Formula; Space group; Method; Ordinary refractive index; n (E ∥ c)
W2MoSe6; P3m1; DFT-r2SCAN; 3.803; 2.366